{"formula": "D019 V3Sn", "case": "(0001) plane strained biaxially by -1.5%, remaining dimensions unchanged", "xc": "PET-MAD-S 1.6 (machine-learned potential)", "elastic strain energy [meV per atom]": 6.323, "average in-plane stress (σxx + σyy)/2 (tensile > 0) [GPa]": -4.541}
{"formula": "Na2ZnSn2S6", "sg": "Fdd2", "experimental value": "band gap 2.71 eV (orthorhombic)", "xc": "HSE06", "computed smallest direct gap [eV]": 2.83, "computed SOC-corrected band gap [eV]": 2.82, "computed lowest direct energy gap with spin–orbit effects [eV]": 2.82}
{"formula": "Ba2 Bi2 Cu1 F14 Mg1", "sg": "C2/c, No. 15", "xc": "r²SCAN", "electron effective mass mn* (density of states) [m_e]": 15, "effective conduction band density of states (300 K) [per cm³]": 1.5e+21, "energy offset of the next same-spin conduction band [eV]": 0.00, "exchange splitting between the conduction band minima of the two spin channels [eV]": 2.84, "density-of-states mass md* for holes [m_e]": 18, "effective density of states in the valence band at room temperature [per cm³]": 1.9e+21}
{"formula": "N4 O3 Si3 Y2", "sg": "P-42_1m, No. 113", "xc": "r2SCAN+U ΔSCF, scaled to measurement", "estimated lowest 4f→5d absorption energy of Ce³⁺ [eV]": 2.82}
{"formula": "Sc2RhCuIn4", "sg": "Amm2", "xc": "r²SCAN", "small-sphere absorption in water over the 400–700 nm range [μm²/μm³]": 14, "small-sphere absorption in water over the 700–1350 nm range [μm²/μm³]": 5.5}
{"formula": "Ga4Bi3As", "sg": "P-43m", "xc": "r2SCAN+rVV10", "modulus of elasticity in shear [GPa]": 27.8, "Young's modulus (Y) [GPa]": 70.4, "Poisson's coefficient ν": 0.27, "theoretical density [g/cc]": 7.00, "bulk modulus [GPa]": 50.0, "universal anisotropy": 0.45}
{"formula": "K2Cd(SeO3)2", "sg": "R-3m", "case": "Cl on O's site", "xc": "r2SCAN with HSE06 band edges", "zero-phonon line for electron capture in charge state +1 [eV]": 3.03, "lattice relaxation energy for electron capture by the +1 charge state [eV]": 1.48, "average vibrational quantum for electron capture by a centre of charge +1 [meV]": 55, "lower bound to the Huang-Rhys S factor for electron capture at a centre in charge state +1": 27.1, "classical barrier for electron capture by multiphonon emission at a center of charge +1 [eV]": 0.40, "emission maximum assuming radiative electron capture by a center of charge +1 [eV]": 1.54}
{"formula": "Cu1 Mg2 Sc2", "sg": "I4/mmm, No. 139", "case": "-1.5% strain along [100], no Poisson relaxation", "xc": "r²SCAN", "lowest ω_opt(Γ) (< 0 if imaginary) [cm^-1]": 124.3}
{"formula": "CaMg(HAsO4)2·2H2O", "sg": "P-1, No. 2", "xc": "r2SCAN+rVV10", "formation energy from the elements [eV atom⁻¹]": -1.71}
{"formula": "ScZrRu", "sg": "C2/m", "case": "99Ru Mössbauer spectrum", "xc": "r²SCAN", "Ru IS vs. Ru metal [mm/s]": 0.29, "Ru quadrupole coupling constant [mm/s]": -1.19, "principal EFG component Vzz at the Ru site [×10²¹ V/m²]": -15.4, "ηQ(Ru)": 0.64}
{"formula": "Br2 Cl6 Hg2 Pd1 Rb2", "sg": "C2/m, No. 12", "xc": "r2SCAN+rVV10", "Br quadrupolar coupling constant CQ (absolute value) [MHz]": 343, "max. NQR freq. (Br) [MHz]": 172}
{"formula": "Ba2Zn2Sb2O", "sg": "P63/mmc", "xc": "r2SCAN+rVV10", "Sb quadrupolar coupling constant CQ (absolute value) [MHz]": 252, "max. NQR freq. (Sb) [MHz]": 75.7, "principal EFG component Vzz at the O site [×10²¹ V/m²]": 9.95, "ηQ(O)": 0.00, "O quadrupolar coupling constant CQ (absolute value) [MHz]": 6.16, "max. NQR freq. (O) [MHz]": 1.85}